DFT results

rhombohedral Mg2CrCo3S8 (space group No. 166), Zn dopant on a Co site (Zn(Co)), 1 in 6 / r2SCAN (remark: not the ground state; doubtful: the moment doesn't fit the electron count, so bands are partly filled on this k-mesh) / net spin magnetization integrated over the cell: 5.222 μ_B / largest local spin magnetic moment μ_spin: 2.787 μ_B
tetragonal Cs3RbS2 (space group No. 115) / LDA / elastic constant C13: 14.49 GPa / elastic constant C33: 33.65 GPa / elastic constant C44: 3.70 GPa / VRH Poisson's ratio: 0.376 / longitudinal sound velocity vl (polycrystalline): 2.720 km/s / vt (polycrystal): 1.212 km/s
monoclinic C17H15CdNO6 (space group No. 15), vacant H site (Va(H)), site 8f at 0.14 0.41 0.91 / r²SCAN+rVV10 with HSE06 band edges / ZPL energy for electron capture by the +1 charge state: 2.67 eV
alpha-MoB2 (space group P6/mmm), (10-11) surface, ending in B over Mo / r2SCAN / surface formation energy: 0.97 J/m2
monoclinic AsSeI (space group No. 14), free carriers (electrons) / HSE06 with spin–orbit coupling / thermopower S with 1e+18 carriers/cm³ at 900 K: -671 μV K⁻¹ / thermopower S with 1e+19 carriers/cm³ at 900 K: -473 μV K⁻¹ / thermopower S with 1e+20 carriers/cm³ at 900 K: -280 μV K⁻¹ / thermopower S with 1e+21 carriers/cm³ at 900 K: -112 μV K⁻¹
triclinic CsPb2CrBr8 (space group No. 2) / r²SCAN+U+rVV10 / energy above the convex hull: 22 meV atom⁻¹ / mass density: 5.20 g/cm3 / ΔHf (incl. SOC): -1.158 eV per atom
monoclinic AgScSnTe3 (space group No. 11) / r²SCAN+rVV10 shifted to the HSE06 gap / calculated onset–gap separation (E_onset − E_gap): 0.57 eV / E_onset (direct absorption, α = 10/μm): 1.83 eV / direct absorption coefficient at 589 nm: 41 per μm / limiting efficiency of a 0.5-micrometre-thick solar cell based on the direct absorption spectrum: 19.3 %
rhombohedral V3Cr2C2N3 (space group No. 160) / PBEsol / mass density: 6.287 g/cm3 / nearest-neighbor distance averaged over all atoms: 2.023 Å / a-axis length: 2.897 Å / lattice constant c: 35.19 Å / ⟨dNN⟩ (V site, 6-fold coordination): 2.050 Å
tetragonal YMg2Al (space group No. 123) / r2SCAN / mean net atomic charge of Y from Bader analysis: 1.22 e / mean net atomic charge of Mg from Bader analysis: 0.61 e / mean net atomic charge of Al from Bader analysis: -2.43 e
CrSbS (space group P213) / r2SCAN / effective density of states in the valence band at 300 K: 1.3e+20 per cm³ / ΔE to next VB (same spin): 0.11 eV / separation of the valence-band edges of the two spin channels: 0.13 eV
CaPdZn2Si (space group Imm2) / r2SCAN / 400–700 nm absorption cross section per volume of a sphere in water in the small-particle limit: 28 μm²/μm³ / 700–1350 nm absorption cross section per volume of a sphere in water in the small-particle limit: 5.4 μm²/μm³
orthorhombic LaInO3 (space group Pnma), In on La's site, in the growth that favours it most / r²SCAN with HSE06 band edges / formation energy at the VBM for charge state -1: 4.70 eV / formation energy at the VBM for charge state -2: 8.09 eV